Calculated properties

Q: What does r²SCAN+rVV10, harmonic give for In4Te5 in #164?
A: The high-to-low edge ratio of the lowest-lying vibrational band gap at the r2SCAN level (1 if no gap opens) is 1, the zero-point energy EZP from r2SCAN phonons is 17.0 meV atom⁻¹ and the vibrational entropy S_vib at 298 K (r2SCAN) is 433.8 J/(mol K).

Q: What does r²SCAN, harmonic give for TiMnPt2 in I4/mmm?
A: The high-to-low edge ratio of the lowest-lying vibrational band gap at the r2SCAN level (1 if no gap opens) is 1, the zero-point energy EZP from r2SCAN phonons is 29.2 meV atom⁻¹ and the vibrational entropy S_vib at 298 K (r2SCAN) is 139.2 J/(mol K).

Task: estimate the r²SCAN, harmonic result for PrNi2B2C in I4/mmm (element: Ni).
Answer: high-to-low edge ratio of the lowest-lying vibrational band gap at the r2SCAN level (1 if no gap opens) 1.25, zero-point energy EZP from r2SCAN phonons 68.3 meV atom⁻¹, vibrational entropy S_vib at 298 K (r2SCAN) 124.2 J/(mol K), nickel phonon band centre ωav (r2SCAN) 197 cm⁻¹, ⟨F⟩_Ni (r²SCAN) 148 N/m and one-dimensional root-mean-square displacement of nickel at 0 K from r2SCAN 0.0404 angstrom

Q: What does r²SCAN, harmonic give for Ca8Mg8(NO4)(AsO4)7F8 in #5?
A: The high-to-low edge ratio of the lowest-lying vibrational band gap at the r2SCAN level (1 if no gap opens) is 1.01, the zero-point energy EZP from r2SCAN phonons is 72.4 meV atom⁻¹ and the vibrational entropy S_vib at 298 K (r2SCAN) is 1190 J/(mol K).